DFT results

Within DFT (r2SCAN), tetragonal Ce<sub>8</sub>Gd<sub>2</sub>O<sub>19</sub> (P-4m2) is found to have a magnetic moment of 0.00 μB per formula unit.

Within r²SCAN+rVV10, TiCu2As2 (P-3m1) is found to have a total magnetic moment of 0.00 μB per formula unit.

monoclinic NaLuO<sub>2</sub> (C2/m) was studied in DFT (r2SCAN), where its net magnetic moment per formula unit equals 0.00 μB.

TiN was studied in DFT (PBEsol), where its total spin moment equals 0.00 μB/formula unit.

tetragonal Pd<sub>2</sub>NbAl (P4/mmm) was studied in DFT (r2SCAN), where its magnetic moment per formula unit equals 0.00 μB.

cubic Nd<sub>4</sub>ZnTe<sub>3</sub> (Pm-3m) was studied in r²SCAN+rVV10 (remark: 4f moments left out), where its magnetic moment equals 0.00 μB per formula unit.

Within r²SCAN+rVV10, Rb2MnTe2 (Ibam) is found to have a magnetic moment of 0.00 μB per formula unit.

monoclinic Ca<sub>2</sub>AgTaO<sub>6</sub> (P2<sub>1</sub>/m) was studied in DFT (r2SCAN), where its net moment equals 0.00 μB per formula unit.